Formula & Space group & System & Theory & Median mean free path of heat carriers [nm] & Median phonon group velocity (heat-carrying modes) [km/s] & Median lifetime of heat-carrying phonons [ps] \\
\hline
Ba2CuTeO6 & I4/mmm & at 300 K & r2SCAN & 9.3 & 2.8 & 4.1 \\
orthorhombic Ho$_3$GaS$_6$ & Cmc2$_1$, orthorhombic & at 300 K & r2SCAN & 65 & 2.3 & 26 \\